First-principles data

r²SCAN gives CoIn₄ intermetallic (Im3̄m) a calculated band gap of 0.00 eV.
r²SCAN predicts that Mg₇Rh₂In₂ intermetallic (Immm) has a colour CIELAB (L*) of 81, a colour CIELAB (a*) of 0.00, a colour CIELAB (b*) of -2 and a colour CIELAB (C*) of 2.
r²SCAN gives FeSbSe (P2₁/c) a distance to the next valence band of 0.00 eV.
r2SCAN+U predicts that YCu3Co4O12 (Im-3) has a distance to the next valence band of 0.00 eV.
r²SCAN predicts that Sc₄AgAl intermetallic (C2/m) has a states at the Fermi level of 0.63 per eV per atom.
r²SCAN gives In₅Ga₅Sn intermetallic (P6̄m2) a reflectance (450 nm) of 88 %, a reflectance (550 nm) of 88 %, a reflectance (633 nm) of 87 % and a reflectance (650 nm) of 87 %.
r²SCAN predicts that SrPd3AuIn (P-6m2) has a unscreened plasma energy of free electrons of 4.67 eV, a least unscreened plasma energy over polarisations of 3.40 eV, a lowest plasmon of 7.12 eV, a plasmonic quality −ε1/ε2 at 633 nm of 0.33, a sunlight absorbed by an opaque piece of 40 % and a daylight through a 10 nm film of 31 %.
r2SCAN+rVV10 predicts that potassium cerium silver selenide (KCeAgSe₃) (P2₁/m) has a band centre from the valence band top (filled shells, Ce 4f) of -1.21 eV, an electrons per atom (filled shells, Se 4p) of 4.6 and a band centre from the valence band top (filled shells, Se 4p) of -2.12 eV.
r²SCAN gives CuS₄Sb₂Tl (Cmcm) a calculated least direct gap with spin-orbit coupling of 0.26 eV.
r²SCAN gives Ru₃Sb₂Sc₃Si (P6̄2m) an electrons per atom (filled shells, Sb 5s) of 1.5, a band centre from the Fermi level (filled shells, Sb 5s) of -10.42 eV, an electrons per atom (filled shells, Sb 5p) of 3.8 and a band centre from the Fermi level (filled shells, Sb 5p) of -3.69 eV.
r²SCAN gives HfFe₄Zn intermetallic (F4̄3m) a calculated band gap with spin-orbit coupling of 0.00 eV.
r2SCAN+rVV10 predicts that copper magnesium gallium selenide (CuMg₂GaSe₄) (I4̄2m) has a calculated least direct gap of 1.45 eV.
r2SCAN + SOC predicts that indium selenide (In₂Se₅) (Cc) has a undoped conductivity over relaxation time (best conducting, 900 K) of 0.0014 ×10¹⁸ per Ω m s, a undoped conductivity over relaxation time (second, 900 K) of 0.00084 ×10¹⁸ per Ω m s and a undoped conductivity over relaxation time (third, 900 K) of 0.00072 ×10¹⁸ per Ω m s.
r²SCAN predicts that Ti2Ta3B6 (Cmmm) has a states at the Fermi level of 0.21 per eV per atom.
r2SCAN+rVV10 predicts that Ba₂Bi₂O₂S₃ (C2/m) has a field gradient Vzz (Ba) of 7.32 ×10²¹ V/m², a field gradient's asymmetry (Ba) of 0.22, a quadrupole coupling size (Ba) of 41.8 MHz, a highest NQR line (Ba) of 21.0 MHz, a field gradient Vzz (Bi) of -48.8 ×10²¹ V/m² and a field gradient's asymmetry (Bi) of 0.03.
BEEF-vdW predicts that the (110) surface of Co₄PdAl₅ intermetallic (P4/mmm) (4.0 Å thick film) (remark: doubtful) has a density of states within about 0.2 eV of the Fermi level of 1.151 states/eV per atom.
AM05 predicts that perovskite potassium trifluorocuprate(II) (I4/mcm) has a calculated least direct gap of 0.12 eV.
r²SCAN predicts that LaMg₂Ga intermetallic (Cmcm) has a shear modulus of 29.7 GPa, a Young's modulus of 73.8 GPa, a Poisson ratio of 0.24, a density of 4.33 g/cm³, a hydrostatic bulk modulus of 45.5 GPa and a universal anisotropy index of 1.8.
GGA-PBEsol gives ordered Ga₀.₈Al₀.₂As₀.₂P₀.₈ (Imm2) ([100], [010] shear strain component = +6.75%) a hole mass (harmonic mean over directions) of 0.204 m_e, an energy relative to the unstrained cell of 10.18 meV/atom and a shear stress of 2.337 GPa.
HSE predicts that potassium iridium chloride (KIrCl₆) (C2/c) has a calculated band gap of 1.21 eV.
r²SCAN predicts that Nb₂SSe₂ (P2₁/m) has a volume of 19.9 Å³/atom.
r²SCAN predicts that CaRuO4 (P-1) has an energy above hull of 14 meV/atom, a cohesive energy of 5.10 eV/atom and a density of 4.45 g/cm³.
r2SCAN+rVV10 predicts that H₂BOF₃·H₂O (P2₁/c) has a field gradient Vzz (B) of 0.28 ×10²¹ V/m², a field gradient's asymmetry (B) of 0.98, a quadrupole coupling size (B) of 0.272 MHz and a highest NQR line (B) of 0.156 MHz.
r²SCAN predicts that K₁₄S₃₀Sc₅TlY₁₀ (C2) has a density of 3.14 g/cm³, an energy above competing phases of 8 meV/atom and a cohesive energy of 4.83 eV/atom.